At the r²SCAN level, Sc5Mg2Rh2Pt in P4/mbm shows an energy above the convex hull of 69 meV atom⁻¹, a cohesive energy (E_coh) of 4.70 eV atom⁻¹, a Fermi-level density of states of 0.88 per eV per atom, a Sommerfeld constant without mass enhancement of 20.6 mJ/(mol K²), a density ρ of 5.49 g/cc and a ΔH_f (incl. SOC) of -0.679 eV atom⁻¹.

According to r2SCAN+rVV10, amorphous Ga17Ge14Se57Te12 (remark: a learned potential made the glass) has a phonon entropy at 300 K of 4.88 k_B per atom and a ZPVE of 26.9 meV atom⁻¹.

At the r²SCAN level, NbAuZnGa in Pmmm shows an energy above the convex hull of 59 meV atom⁻¹, a cohesive energy (E_coh) of 3.81 eV atom⁻¹, a Fermi-level density of states of 0.36 per eV per atom, a Sommerfeld constant without mass enhancement of 3.36 mJ/(mol K²), a density ρ of 11.01 g/cc and a ΔH_f (incl. SOC) of -0.281 eV atom⁻¹.

At the r²SCAN level, HfZr4Rh in C2/m shows an energy above the convex hull of 68 meV atom⁻¹, a cohesive energy (E_coh) of 6.01 eV atom⁻¹, a Fermi-level density of states of 0.85 per eV per atom, a Sommerfeld constant without mass enhancement of 11.94 mJ/(mol K²), a density ρ of 8.53 g/cc and a ΔH_f (incl. SOC) of -0.251 eV atom⁻¹.